Calculated properties

We ran r²SCAN+rVV10 on the (100) Ti2RuSi2 surface (space group #127) (12.3 Å thin film) and found that its density of states within about 0.2 eV of the Fermi level is 0.637 states/eV per atom.
We ran r2SCAN on RbCuMnSe2 (space group #119) and found that its electron density of states mass is 0.30 m_e, its effective density of conduction states at 300 K is 4.1e+18 per cm³, its distance to the next conduction band of its spin is 0.22 eV, its hole mass is 1.2 m_e, its hole density of states mass is 2.8 m_e and its effective density of valence states at 300 K is 1.2e+20 per cm³.
We ran r²SCAN+rVV10 with HSE06 band edges on fluorine replacing sulfur (FS) in chalcostibite CuSbS2 (Wyckoff 4c, x = 0.38, y = 0.25, z = 0.6) (remark: further charges may be stable) and found that its transition level above valence band (+1/-1) is 1.11 eV and its transition level below conduction band (+1/-1) is 0.51 eV.
When BiScS3 (space group P21/m) is calculated with r²SCAN+D4, the density is 4.82 g/cm³ and the energy above competing phases is 58 meV/atom.
When Sr2GdBiO6 (space group #14) (for T = 600 K) is calculated with r2SCAN, the median free path (heat carriers) is 17 nm, the median speed (heat carriers) is 2.7 km/s and the median lifetime (heat carriers) is 5.2 ps.
We ran r²SCAN+rVV10 on amorphous Hf50Lu38Al12 oxynitride with 50% N (remark: a learned potential made the glass) and found that its harmonic heat capacity (500 K) is 0.297 J/(g K) and its harmonic heat capacity (600 K) is 0.307 J/(g K).
When HfMn2Ga5 (space group #139) (in the ferromagnetic phase) is calculated with LAK (remark: doubtful: it includes the strain energy of another functional's geometry), the formation energy is -0.3 eV per atom.
We ran r²SCAN with HSE06 band edges on copper replacing zinc (CuZn) in Zn3O(SO4)2 (space group #11) (2a site at (0, 0, 0)) and found that its zero phonon line (hole capture at charge -1) is 3.66 eV, its relaxation energy (hole capture at charge -1) is 1.46 eV, its mean phonon energy (hole capture at charge -1) is 53 meV, its classical barrier to nonradiative capture (hole capture at charge -1) is 0.83 eV, its emission peak if radiative (hole capture at charge -1) is 2.20 eV and its emission width at 300 K (hole capture at charge -1) is 0.74 eV.
When Sc3RhSi3 (space group Pnma) is calculated with r2SCAN, the resistivity times mean free path along worst axis is 43.2 ×10⁻¹⁶ Ω m² and the spin polarisation of current is 10 %.
When Sr2AgAl (space group #225) is calculated with MACE-MPA-0 (machine-learned potential), the bulk modulus is 26 GPa.
We ran HSE06 + spin-orbit coupling on Ge3Te2Se (space group #164) and found that its undoped Seebeck coefficient with scattering by density of states (900 K) is 184 μV/K.
We ran r²SCAN+rVV10 with HSE06 band edges on magnesium replacing lithium (MgLi) in Rb5LiO2Te (space group #123) and found that its zero phonon line (hole capture at charge 0) is 1.18 eV, its relaxation energy (hole capture at charge 0) is 0.45 eV, its mean phonon energy (hole capture at charge 0) is 36 meV, its lower bound on the Huang Rhys factor (hole capture at charge 0) is 12.5, its classical barrier to nonradiative capture (hole capture at charge 0) is 0.30 eV and its emission peak if radiative (hole capture at charge 0) is 0.73 eV.
We ran r2SCAN on RhIrZnGe (space group #216) and found that its interband ε2 (0.5 eV) is 30, its interband ε2 (0.75 eV) is 34, its interband ε2 (1 eV) is 29, its interband ε2 (1.25 eV) is 22, its interband ε2 (1.5 eV) is 19 and its interband ε2 (2 eV) is 18.
When I-42d MgSiAs2(001) on R-3m CuInO2(11-20) is calculated with r²SCAN+rVV10, the work of separation is 1.64 J/m², the shortest distance across is 1.68 Å and the interface dipole is 1.01 eV.
We ran r²SCAN+rVV10 on SnSiS3 (space group #14) and found that its mean on site force constant (Sn) is 72 N/m, its mean on site force constant (Si) is 296 N/m and its mean on site force constant (S) is 149 N/m.
When Ca3GaP3 (space group #64) is calculated with r2SCAN, the mean phonon frequency (Ca) is 165 cm-1, the mean phonon frequency (Ga) is 178 cm-1 and the mean phonon frequency (P) is 231 cm-1.